First-principles data

[r2SCAN] Na₆(PO₄)₂·H₂O in C2/c, No. 15: electron–LO-phonon coupling constant αe = 3.69, polaronic binding energy of a conduction electron = 196 meV, conduction-band polaron mass = 1.1 mₑ, averaged LO-phonon energy ELO = 50 meV
[r2SCAN] TiSn₂O₆ in P4₂/mnm, No. 136: electron–LO-phonon coupling constant αe = 2.27, polaronic binding energy of a conduction electron = 190 meV, conduction-band polaron mass = 1.7 mₑ, valence-band Fröhlich constant = 2.67, polaron binding energy Ep (holes) = 226 meV, hole polaron effective mass = 2.8 mₑ
[r2SCAN] KZnBe₃F₉ in P6̄c2, No. 188: electron–LO-phonon coupling constant αe = 4.39, polaronic binding energy of a conduction electron = 251 meV, conduction-band polaron mass = 1.9 mₑ, averaged LO-phonon energy ELO = 53 meV
[r2SCAN] CsCuO₂ in Cmcm, No. 63: electron–LO-phonon coupling constant αe = 7.45, averaged LO-phonon energy ELO = 24 meV